Calculated properties

Task: estimate the PBEsol result for Nb₂GaC in R-3m.
Answer: volume of the unit cell (hexagonal axes) 171.6 Å³ and number of formula units Z 3